compound & space group & theory & theoretical band gap [eV] \\
\hline
K2PbCl2F2 & I4/mmm & HSE06 & 4.37 \\